{"formula": "Ca₃MgN₂", "sg": "C2/m", "xc": "r²SCAN+rVV10", "E_hull [meV/atom]": 60, "cohesive energy E_c [eV atom⁻¹]": 3.86, "density of states at the Fermi level [per eV per atom]": 0.25, "band-structure Sommerfeld coefficient γ_band [mJ/(mol K²)]": 3.54, "ρ [g/cm³]": 2.19}
{"formula": "MgV₈O₂₀", "sg": "Pm", "xc": "r²SCAN+rVV10", "E_hull [meV/atom]": 45, "cohesive energy E_c [eV atom⁻¹]": 5.95, "density of states at the Fermi level [per eV per atom]": 0.24, "band-structure Sommerfeld coefficient γ_band [mJ/(mol K²)]": 16.5, "ρ [g/cm³]": 3.53}
{"formula": "Ca₂Ir₃ZnGe₄", "sg": "P4̄m2", "xc": "r²SCAN", "E_hull [meV/atom]": 86, "cohesive energy E_c [eV atom⁻¹]": 4.82, "density of states at the Fermi level [per eV per atom]": 0.52, "band-structure Sommerfeld coefficient γ_band [mJ/(mol K²)]": 12.3, "ρ [g/cm³]": 9.24, "formation enthalpy with spin-orbit coupling [eV atom⁻¹]": -0.558}
{"formula": "NdRuSi₃", "sg": "I4mm", "xc": "r²SCAN", "E_hull [meV/atom]": 14, "density of states at the Fermi level [per eV per atom]": 0.34, "band-structure Sommerfeld coefficient γ_band [mJ/(mol K²)]": 4.00, "ρ [g/cm³]": 6.20}
{"formula": "WCrSi₂", "sg": "P4mm", "xc": "r²SCAN", "E_hull [meV/atom]": 86, "cohesive energy E_c [eV atom⁻¹]": 5.36, "density of states at the Fermi level [per eV per atom]": 0.28, "band-structure Sommerfeld coefficient γ_band [mJ/(mol K²)]": 2.60, "ρ [g/cm³]": 9.47, "formation enthalpy with spin-orbit coupling [eV atom⁻¹]": -0.153}
{"formula": "IrAgZn2", "sg": "P4/mmm", "xc": "r²SCAN", "E_hull [meV/atom]": 61, "cohesive energy E_c [eV atom⁻¹]": 3.40, "density of states at the Fermi level [per eV per atom]": 0.26, "band-structure Sommerfeld coefficient γ_band [mJ/(mol K²)]": 2.40, "ρ [g/cm³]": 12.31, "formation enthalpy with spin-orbit coupling [eV atom⁻¹]": -0.151}
{"formula": "Ca4PuTe5", "sg": "I4/mmm", "xc": "r²SCAN+rVV10", "E_hull [meV/atom]": 12, "cohesive energy E_c [eV atom⁻¹]": 4.33, "density of states at the Fermi level [per eV per atom]": 0.17, "band-structure Sommerfeld coefficient γ_band [mJ/(mol K²)]": 4.0, "ρ [g/cm³]": 5.42, "formation enthalpy with spin-orbit coupling [eV atom⁻¹]": -1.785}
{"formula": "BaNi₂In", "sg": "P6₃/mmc", "xc": "r²SCAN", "E_hull [meV/atom]": 104, "cohesive energy E_c [eV atom⁻¹]": 3.62, "density of states at the Fermi level [per eV per atom]": 0.69, "band-structure Sommerfeld coefficient γ_band [mJ/(mol K²)]": 6.56, "ρ [g/cm³]": 6.57}
{"formula": "La₅Au₂", "sg": "C2/c", "xc": "r²SCAN", "E_hull [meV/atom]": 24, "cohesive energy E_c [eV atom⁻¹]": 4.30, "density of states at the Fermi level [per eV per atom]": 1.03, "band-structure Sommerfeld coefficient γ_band [mJ/(mol K²)]": 17.01, "ρ [g/cm³]": 7.82, "formation enthalpy with spin-orbit coupling [eV atom⁻¹]": -0.541}
{"formula": "TiCu5Zn6", "sg": "Immm", "xc": "r²SCAN", "E_hull [meV/atom]": 54, "cohesive energy E_c [eV atom⁻¹]": 2.84, "density of states at the Fermi level [per eV per atom]": 0.30, "band-structure Sommerfeld coefficient γ_band [mJ/(mol K²)]": 8.4, "ρ [g/cm³]": 8.07}
{"formula": "ordered Hf₀.₂₅Zr₀.₇₅Pd", "sg": "Pm", "xc": "r²SCAN", "E_hull [meV/atom]": 14, "cohesive energy E_c [eV atom⁻¹]": 5.65, "density of states at the Fermi level [per eV per atom]": 0.76, "band-structure Sommerfeld coefficient γ_band [mJ/(mol K²)]": 3.58, "ρ [g/cm³]": 9.65, "formation enthalpy with spin-orbit coupling [eV atom⁻¹]": -0.668}
{"formula": "ordered Zr₀.₅Ti₀.₅Mn", "sg": "P4/mmm", "xc": "r²SCAN", "E_hull [meV/atom]": 66, "cohesive energy E_c [eV atom⁻¹]": 4.27, "density of states at the Fermi level [per eV per atom]": 1.13, "band-structure Sommerfeld coefficient γ_band [mJ/(mol K²)]": 5.32, "ρ [g/cm³]": 6.13}
{"formula": "ZrTa3Ga2", "sg": "Fmm2", "xc": "r²SCAN", "E_hull [meV/atom]": 48, "cohesive energy E_c [eV atom⁻¹]": 6.23, "density of states at the Fermi level [per eV per atom]": 0.51, "band-structure Sommerfeld coefficient γ_band [mJ/(mol K²)]": 7.20, "ρ [g/cm³]": 12.25, "formation enthalpy with spin-orbit coupling [eV atom⁻¹]": -0.357}
{"formula": "ScCo₆Si₆", "sg": "P6/mmm", "xc": "r²SCAN", "E_hull [meV/atom]": 101, "cohesive energy E_c [eV atom⁻¹]": 5.12, "density of states at the Fermi level [per eV per atom]": 0.29, "band-structure Sommerfeld coefficient γ_band [mJ/(mol K²)]": 8.7, "ρ [g/cm³]": 6.20}
{"formula": "Ti₆Sn₂Si", "sg": "P6̄2m", "xc": "r²SCAN", "E_hull [meV/atom]": 7, "cohesive energy E_c [eV atom⁻¹]": 4.87, "density of states at the Fermi level [per eV per atom]": 0.50, "band-structure Sommerfeld coefficient γ_band [mJ/(mol K²)]": 10.53, "ρ [g/cm³]": 5.70, "formation enthalpy with spin-orbit coupling [eV atom⁻¹]": -0.507}
{"formula": "RhRu₂O₆", "sg": "P321", "xc": "r²SCAN", "E_hull [meV/atom]": 61, "cohesive energy E_c [eV atom⁻¹]": 4.97, "density of states at the Fermi level [per eV per atom]": 0.30, "band-structure Sommerfeld coefficient γ_band [mJ/(mol K²)]": 6.30, "ρ [g/cm³]": 7.18}
{"formula": "Ti₆MnP₂", "sg": "P6̄2m", "xc": "r²SCAN", "E_hull [meV/atom]": 84, "cohesive energy E_c [eV atom⁻¹]": 4.98, "density of states at the Fermi level [per eV per atom]": 0.58, "band-structure Sommerfeld coefficient γ_band [mJ/(mol K²)]": 12.24, "ρ [g/cm³]": 4.98}
{"formula": "Ni₂ZnAs", "sg": "P2₁/c", "xc": "r²SCAN", "E_hull [meV/atom]": 76, "cohesive energy E_c [eV atom⁻¹]": 3.62, "density of states at the Fermi level [per eV per atom]": 0.39, "band-structure Sommerfeld coefficient γ_band [mJ/(mol K²)]": 3.68, "ρ [g/cm³]": 8.07}
{"formula": "Mg₁₅Cr", "sg": "P6̄m2", "xc": "r²SCAN", "E_hull [meV/atom]": 34, "cohesive energy E_c [eV atom⁻¹]": 1.79, "density of states at the Fermi level [per eV per atom]": 0.34, "band-structure Sommerfeld coefficient γ_band [mJ/(mol K²)]": 13.0, "ρ [g/cm³]": 1.96}
{"formula": "V₂Ru₃Si", "sg": "Cmmm", "xc": "r²SCAN", "E_hull [meV/atom]": 23, "cohesive energy E_c [eV atom⁻¹]": 6.00, "density of states at the Fermi level [per eV per atom]": 0.53, "band-structure Sommerfeld coefficient γ_band [mJ/(mol K²)]": 7.50, "ρ [g/cm³]": 9.20}
{"formula": "Ti₆Ga₂C", "sg": "P4/mmm", "xc": "r²SCAN", "E_hull [meV/atom]": 36, "cohesive energy E_c [eV atom⁻¹]": 5.14, "density of states at the Fermi level [per eV per atom]": 0.70, "band-structure Sommerfeld coefficient γ_band [mJ/(mol K²)]": 14.94, "ρ [g/cm³]": 5.34}
{"formula": "Rh₄AgIn₅", "sg": "P4/mmm", "xc": "r²SCAN", "E_hull [meV/atom]": 58, "cohesive energy E_c [eV atom⁻¹]": 4.06, "density of states at the Fermi level [per eV per atom]": 0.36, "band-structure Sommerfeld coefficient γ_band [mJ/(mol K²)]": 8.6, "ρ [g/cm³]": 10.6}
{"formula": "BaAgGaSn₂", "sg": "I4̄m2", "xc": "r²SCAN", "E_hull [meV/atom]": 31, "cohesive energy E_c [eV atom⁻¹]": 3.28, "density of states at the Fermi level [per eV per atom]": 0.25, "band-structure Sommerfeld coefficient γ_band [mJ/(mol K²)]": 2.95, "ρ [g/cm³]": 6.73, "formation enthalpy with spin-orbit coupling [eV atom⁻¹]": -0.427}
{"formula": "Au₈GaSi₂", "sg": "C2/m", "xc": "r²SCAN", "E_hull [meV/atom]": 47, "cohesive energy E_c [eV atom⁻¹]": 3.61, "density of states at the Fermi level [per eV per atom]": 0.25, "band-structure Sommerfeld coefficient γ_band [mJ/(mol K²)]": 6.4, "ρ [g/cm³]": 14.4, "formation enthalpy with spin-orbit coupling [eV atom⁻¹]": -0.023}
{"formula": "Ba4Sr3Ca2", "sg": "C2/m", "xc": "r²SCAN", "E_hull [meV/atom]": 12, "cohesive energy E_c [eV atom⁻¹]": 1.97, "density of states at the Fermi level [per eV per atom]": 0.61, "band-structure Sommerfeld coefficient γ_band [mJ/(mol K²)]": 13.05, "ρ [g/cm³]": 2.85}
{"formula": "Zr2Ni2Cu", "sg": "Immm", "xc": "r²SCAN", "E_hull [meV/atom]": 40, "cohesive energy E_c [eV atom⁻¹]": 5.27, "density of states at the Fermi level [per eV per atom]": 0.75, "band-structure Sommerfeld coefficient γ_band [mJ/(mol K²)]": 8.80, "ρ [g/cm³]": 7.82}
{"formula": "Hf₂CoB₂", "sg": "Cmmm", "xc": "r²SCAN", "E_hull [meV/atom]": 57, "cohesive energy E_c [eV atom⁻¹]": 6.72, "density of states at the Fermi level [per eV per atom]": 0.36, "band-structure Sommerfeld coefficient γ_band [mJ/(mol K²)]": 4.25, "ρ [g/cm³]": 11.69, "formation enthalpy with spin-orbit coupling [eV atom⁻¹]": -0.752}
{"formula": "Hf2PtZn", "sg": "P4/mmm", "xc": "r²SCAN", "E_hull [meV/atom]": 109, "cohesive energy E_c [eV atom⁻¹]": 5.59, "density of states at the Fermi level [per eV per atom]": 0.66, "band-structure Sommerfeld coefficient γ_band [mJ/(mol K²)]": 6.24, "ρ [g/cm³]": 14.31, "formation enthalpy with spin-orbit coupling [eV atom⁻¹]": -0.624}
{"formula": "Mg₃Ag₂Al₇", "sg": "R3̄m", "xc": "r²SCAN", "E_hull [meV/atom]": 83, "cohesive energy E_c [eV atom⁻¹]": 3.00, "density of states at the Fermi level [per eV per atom]": 0.32, "band-structure Sommerfeld coefficient γ_band [mJ/(mol K²)]": 9.0, "ρ [g/cm³]": 3.61}
{"formula": "Ti₆Fe₅Zn", "sg": "Immm", "xc": "r²SCAN", "E_hull [meV/atom]": 30, "cohesive energy E_c [eV atom⁻¹]": 4.61, "density of states at the Fermi level [per eV per atom]": 0.62, "band-structure Sommerfeld coefficient γ_band [mJ/(mol K²)]": 17.5, "ρ [g/cm³]": 6.37}
{"formula": "La2RuAu", "sg": "P4/mmm", "xc": "r²SCAN", "E_hull [meV/atom]": 64, "cohesive energy E_c [eV atom⁻¹]": 4.91, "density of states at the Fermi level [per eV per atom]": 0.76, "band-structure Sommerfeld coefficient γ_band [mJ/(mol K²)]": 7.20, "ρ [g/cm³]": 9.74, "formation enthalpy with spin-orbit coupling [eV atom⁻¹]": -0.516}
{"formula": "EuVO3Cl", "sg": "P21/c", "xc": "r²SCAN", "E_hull [meV/atom]": 0.0, "cohesive energy E_c [eV atom⁻¹]": 5.65, "density of states at the Fermi level [per eV per atom]": 0.83, "band-structure Sommerfeld coefficient γ_band [mJ/(mol K²)]": 11.70, "ρ [g/cm³]": 5.33}